First-principles data

We ran PET-OMAD-S (machine-learned potential) on CdSTe5Zn5 (Cm) and found that its volume of the conventional unit cell is 656.7 Å³, its number of atoms in the cell is 24 and its volume per atom is 27.36 Å³.
When HfO2 (I41/amd) is calculated with SevenNet-l3i5+D3(BJ) (machine-learned potential), the volume of the unit cell is 364.1 Å³, the number of atoms in the cell is 12 and the volume per atom is 30.34 Å³.
When MoRu3 (P-6m2) is calculated with r2SCAN meta-GGA, the unit cell volume is 56.17 Å³, the number of formula units Z is 1 and the volume per atom is 14.04 Å³.
When Rh4Bi4SeS3 (R3) is calculated with r2SCAN meta-GGA, the volume of the unit cell (hexagonal axes) is 723.2 Å³ and the number of formula units Z is 3.
When Ag3Al2NiTi6 (I4mm) is calculated with DFT (PBEsol), the volume of the conventional unit cell is 373.5 Å³ and the number of formula units Z is 2.
We ran HSE06 hybrid DFT on Ca2MgNSb (P4/mmm) and found that its cell volume V (Z = 1) is 103.5 Å³.
When FeMo3V4 (Fmmm) is calculated with r²SCAN+rVV10, the unit cell volume is 434.8 Å³ and the number of formula units Z is 4.
When tetragonal SrHfO3 (I4/mcm) is calculated with DFT (PBE), the cell volume V (20 atoms) is 279.8 Å³.